* TiSi₂O₆ (P3̄1m): PBEsol unit cell volume 77.63 Å³, number of atoms in the cell 9, volume per atom 8.626 Å³
* SrIn₄O₆ (Cmcm): r2SCAN volume of the conventional unit cell 632.7 Å³, number of formula units Z 4
* Tl2CuMnBr5 (Cmc21): r2SCAN+U+rVV10 unit cell volume (Z = 4) 1021 Å³
* Co3BeGa2 (P4/mmm): r2SCAN unit cell volume 63.24 Å³, number of formula units Z 1
* Ag2IrBr6 (R-3): HSE06+D3(BJ) conventional cell volume (hexagonal axes) 672.0 Å³, number of atoms in the cell 27
* Zr₄Ti (Ibam): r2SCAN cell volume V 443.0 Å³, number of formula units Z 4
* PS2 (C2): LDA (remark: doubtful: it relaxed to a cell whose proportions differ from the given one's by over 8%) unit-cell volume 473.4 Å³, number of atoms in the cell 24, volume per atom 19.72 Å³
* NbMoPtAl₅ (Pmm2): PBEsol unit cell volume 121.4 Å³, number of formula units Z 1
* Au2CdZn (I4/mmm): PBEsol cell volume V (8 atoms) 135.3 Å³, volume per atom 16.92 Å³
* MgZn3STe3 (Amm2): PBEsol+D3 unit-cell volume (16 atoms) 426.9 Å³, volume per atom 26.68 Å³
* RhSn₂ (Fm3̄m): vdW-DF-C09 unit cell volume 259.6 Å³, number of formula units Z 4
* La₆Ir₃Ag (P2₁/m): r2SCAN unit cell volume 606.4 Å³, number of atoms in the cell 20
* Cu₂HgTiS₄ (I4̄2m): PBEsol unit cell volume 314.4 Å³, number of atoms in the cell 16
* Sn4C3Ge (R3m): PBE cell volume V (hexagonal axes, Z = 3) 463.4 Å³, volume per atom 19.31 Å³
* ZnGaBi (F4̄3m): r2SCAN unit-cell volume (12 atoms) 289.0 Å³, volume per atom 24.09 Å³
* BaSeF (C2/m): r2SCANh unit cell volume 607.0 Å³, number of atoms in the cell 24
* Si₂Bi₂Se (R3̄m): r2SCAN+rVV10 unit-cell volume (hexagonal axes, Z = 3) 396.3 Å³
* MnNiP (Pnma): PBE unit cell volume 136.0 Å³, number of formula units Z 4, volume per atom 11.33 Å³
* rock-salt MnO (Fm3̄m): PBEsol unit-cell volume 83.12 Å³, number of atoms in the cell 8
* Cs₃BrI₂ (I4/mmm): r2SCAN unit cell volume 672.0 Å³, number of atoms in the cell 12, volume per atom 56.00 Å³
* Ca₂CoB₁₀ (Pbam): r2SCAN unit cell volume 260.3 Å³, number of formula units Z 2
* TiNbSn (Pnma): r2SCAN unit-cell volume 223.8 Å³, number of atoms in the cell 12
* MnTe₂ (P3̄m1): LDA unit cell volume (Z = 1) 70.68 Å³
* CdO (Fm-3m): PBEsol unit cell volume (Z = 4) 103.2 Å³, volume per atom 12.90 Å³
* Heusler TaRu₂Al (Fm3̄m): MACE-MPA-0 (machine-learned potential) cell volume 236.2 Å³, number of atoms in the cell 16
* orthorhombic FeTe₂: PBEsol unit cell volume 121.9 Å³, number of formula units Z 2
* KGe₃AsP₂ (Pmc2₁): r2SCAN+rVV10 volume of the unit cell (Z = 2) 357.1 Å³, volume per atom 25.51 Å³
* LaNi₂Ge₂ (I4/mmm): CHGNet 0.3.0 (machine-learned potential) unit cell volume 175.1 Å³, number of formula units Z 2
* Ca₄BiAsO (Cmcm): r2SCAN unit cell volume 693.3 Å³, number of formula units Z 4, volume per atom 24.76 Å³
* Zr₄GaSi (I422): HSE06 cell volume 237.9 Å³, number of formula units Z 2
* Pb2Cd2S3Se (R3m): PBEsol volume of the unit cell (hexagonal axes) 557.2 Å³, number of atoms in the cell 24, volume per atom 23.22 Å³
* Zn₄P₂S (P4/mmm): SevenNet-0 (machine-learned potential) conventional cell volume (7 atoms) 129.5 Å³, volume per atom 18.50 Å³